DFT results

1. rhombohedral Zr2VMo3(0001) surface (R-3m), top layer half a plane of V, then Zr: r2SCAN meta-GGA average surface stress (fxx + fyy)/2 (positive in tension) 1.5 N/m
2. monoclinic InAsS(1 0 0) surface (P21/m), top layer S, then In: r2SCAN+rVV10 average surface stress (fxx + fyy)/2 (positive in tension) 0.7 N/m
3. monoclinic Hf2Cr2C3(0 0 1) surface (C2/m), top layer Cr, then C: r2SCAN meta-GGA average surface stress (fxx + fyy)/2 (positive in tension) 0.7 N/m
4. rock-salt erbium monophosphide(1 1 0) surface, top layer ErP, then ErP: r2SCAN meta-GGA average surface stress (fxx + fyy)/2 (positive in tension) 1.0 N/m
5. tetragonal CdZnS2(0 0 1) surface (P-4m2), top layer half a plane of Zn, then S: r2SCAN meta-GGA average surface stress (fxx + fyy)/2 (positive in tension) -0.4 N/m
6. Ho2O2S (P-3m1), (0001) surface, ending in O over Ho: r2SCAN meta-GGA (remark: 4f levels left out) average surface stress (fxx + fyy)/2 (positive in tension) 4.6 N/m
7. ThCr2Si2-type BaCo2As2(0 0 1) surface (I4/mmm), top layer half a plane of Ba, then As: r2SCAN meta-GGA average surface stress (fxx + fyy)/2 (positive in tension) 0.8 N/m
8. tetragonal Y5Sb4S(1 0 0) surface (I4/m), top layer half a plane of YS, then YSb: r2SCAN+rVV10 average surface stress (fxx + fyy)/2 (positive in tension) 0.6 N/m
9. rhombohedral Ti6GaN(3-2-12) surface (R-3), top layer 2 Ti, then Ti2GaN: r2SCAN meta-GGA average surface stress (fxx + fyy)/2 (positive in tension) 1.7 N/m
10. monoclinic InTeS(0 1 0) surface (P21/c), top layer InTe, then 2 S: r2SCAN+rVV10 average surface stress (fxx + fyy)/2 (positive in tension) 0.3 N/m
11. FeB-type thorium monosilicide(0 0 1) surface, top layer ThSi, then ThSi: r2SCAN meta-GGA average surface stress (fxx + fyy)/2 (positive in tension) 0.8 N/m
12. ErOs2 (P63/mmc), (10-11) surface, ending in half a plane of Os over ErOs: r2SCAN meta-GGA average surface stress (fxx + fyy)/2 (positive in tension) 2.8 N/m
13. monoclinic SrV(AsO4)2(0 0 1) surface (C2/m), top layer half a plane of Sr, then O: r2SCAN+U average surface stress (fxx + fyy)/2 (positive in tension) -0.3 N/m
14. tetragonal YNb2Al4(1 0 0) surface (I4/mmm), top layer 2 Al, then YNb2: r2SCAN meta-GGA average surface stress (fxx + fyy)/2 (positive in tension) 2.9 N/m
15. orthorhombic LaRhSn2(1 0 0) surface (Cmcm), top layer LaRhSn2, then LaRhSn2: r2SCAN meta-GGA average surface stress (fxx + fyy)/2 (positive in tension) 1.3 N/m
16. orthorhombic La3Ni(0 1 0) surface (Pnma), top layer La, then LaNi: r2SCAN meta-GGA average surface stress (fxx + fyy)/2 (positive in tension) 0.6 N/m